{"compound": "CsLiZnO2", "space_group": "I-4m2", "method": "r2SCAN", "unit cell volume [Å³]": 151.9, "number of formula units Z": 2}
{"compound": "Sr4Pd8As4BiSbP2", "space_group": "I4mm", "method": "r2SCAN", "unit cell volume [Å³]": 823.5, "number of formula units Z": 2}
{"compound": "BiPd", "space_group": "Cmc21", "method": "SevenNet-0 (machine-learned potential)", "unit cell volume [Å³]": 704.5, "number of atoms in the cell": 32, "volume per atom [Å³]": 22.02}
{"compound": "D023 MnPd3", "space_group": "I4/mmm", "method": "r2SCAN", "unit cell volume (16 atoms) [Å³]": 239.4, "volume per atom [Å³]": 14.96}
{"compound": "Pb7In16ZrO40", "space_group": "Fmm2", "method": "r2SCAN", "unit cell volume (Z = 4) [Å³]": 3812}
{"compound": "MnNi5As", "space_group": "P4/mmm", "method": "r2SCAN", "unit cell volume (7 atoms) [Å³]": 84.21, "volume per atom [Å³]": 12.03}
{"compound": "Na3GaH6", "space_group": "Cc", "method": "r2SCAN", "unit cell volume [Å³]": 560.4, "number of formula units Z": 4, "volume per atom [Å³]": 14.01}
{"compound": "Ta2MoO8", "space_group": "Cm", "method": "r2SCAN", "unit cell volume [Å³]": 304.5, "number of atoms in the cell": 22, "volume per atom [Å³]": 13.84}
{"compound": "Ru2GeGa", "space_group": "P4/mmm", "method": "LDA", "unit cell volume [Å³]": 52.95, "number of atoms in the cell": 4, "volume per atom [Å³]": 13.24}
{"compound": "Cu2ZnSiTe4", "space_group": "Ama2", "method": "PBEsol", "unit cell volume [Å³]": 830.0, "number of formula units Z": 4}
{"compound": "trirutile MgBi2O6", "method": "r2SCAN+D3(BJ)", "unit cell volume [Å³]": 226.7, "number of formula units Z": 2}
{"compound": "Si2CGe", "space_group": "R3m", "method": "PBE", "unit cell volume (hexagonal axes) [Å³]": 194.7, "number of formula units Z": 3, "volume per atom [Å³]": 16.23}